TaOF2 [No. 123] by r²SCAN+rVV10 → majority-minus-minority spin polarisation of the current 0.00 %, square root of the Fermi-surface average of v_F² 4.40 10⁵ m/s, ωp,min over all directions 2.33 eV, product of bulk resistivity and electron mean free path 23.0 10⁻¹⁶ Ω m², best-axis ρλ product 14.7 10⁻¹⁶ Ω m², resistivity–mean free path product along the least favorable axis 32.3 10⁻¹⁶ Ω m²
BaCo2Ge2 [No. 139] by DFT (r2SCAN) → majority-minus-minority spin polarisation of the current 0.00 %, ωp,min over all directions 2.01 eV, largest plasma energy ħω_p along any direction 3.01 eV, product of bulk resistivity and electron mean free path 34.8 10⁻¹⁶ Ω m², best-axis ρλ product 23.3 10⁻¹⁶ Ω m², resistivity–mean free path product along the least favorable axis 46.2 10⁻¹⁶ Ω m²